r2SCAN meta-GGA gives a neutral vacant iridium site in Ir₁₉Al₁₆Si₂₆ (C2) (Ir-rich growth conditions) a formation energy of 0.59 eV.
r2SCAN+D4 gives a neutral vacant boron site in Ga₃BN₂P₂ (P3m1) (pure-element reservoirs, 32-atom supercell) a formation energy of 3.09 eV.
r2SCAN meta-GGA gives a neutral vacant tin site in SnGe₅ (P3̄m1) (36-atom cell, Ge-rich growth conditions) a formation energy of 0.29 eV.
DFT (PBEsol) predicts that neutral carbon in an interstitial position in Cu₃Sn (I4/mmm) (32-atom cell, Sn-rich growth conditions) has a formation energy of 3.13 eV.
r2SCAN meta-GGA gives a neutral vacant yttrium site in YWN₃ (R3c) (pure-element reservoirs, 40-atom supercell) a formation energy of 10.12 eV.
r2SCAN meta-GGA predicts that a neutral vacant oxygen site (site 2 of 6) in SrTaNO₂ (Pm) (pure-element reservoirs, 30-atom supercell) has a formation energy of 6.44 eV.
DFT (PBEsol) predicts that a neutral vacant rubidium site (12-fold site) in Rb₃NiO₂ (P4₁2₁2) (pure-element reservoirs, 24-atom supercell) has a formation energy of 0.33 eV.
GAM gives a neutral vacant chromium site (site 2 of 2) in Cr₄AuGaC₂ (P6̄m2) (pure-element reservoirs, 32-atom supercell) (remark: doubtful: it includes the strain energy of another functional's geometry) a formation energy of 0.63 eV.
r2SCAN meta-GGA gives neutral hydrogen in an interstitial position in Ir₂RhGa₄ (I4/mmm) (pure-element reservoirs, 28-atom supercell) a formation energy of 0.56 eV.
r2SCAN meta-GGA gives a neutral Nb vacancy in Nb21S8 (I4/m) (site 2a at 0 0 0, Nb-rich) a formation energy of 0.86 eV.
r2SCAN meta-GGA gives a neutral Al vacancy (12-fold site) in YPdAl5 (P4/mmm) (28-atom cell, from the pure elements) a formation energy of 1.58 eV.
r2SCAN meta-GGA predicts that a neutral vacant scandium site in rhombohedral scandium fluoride (R3̄c) (32-atom cell, F-rich growth conditions) (remark: doubtful: it includes the strain energy of another functional's geometry) has a formation energy of 3.29 eV.
HSE06 hybrid DFT gives a neutral vacant aluminum site in Ir₇Al (Fm3̄m) (32-atom cell, Al-rich growth conditions) (remark: doubtful: it includes the strain energy of another functional's geometry) a formation energy of 3.99 eV.
DFT-LDA predicts that the neutral lead self-interstitial in Zr₃PbO₈ (I4̄2m) (pure-element reservoirs, 24-atom supercell) (remark: doubtful: it includes the strain energy of another functional's geometry) has a formation energy of 5.36 eV.
r2SCAN+rVV10 gives neutral antisite scandium on the indium sublattice (site 2 of 2) in Sc₁₂TiIn₃ (P4/mmm) (pure-element reservoirs, 32-atom supercell) a formation energy of 1.91 eV.
r2SCAN+rVV10 gives a neutral vacant aluminum site in GaAl₃Sb₄ (P4̄3m) (Al-rich growth conditions) a formation energy of 2.98 eV.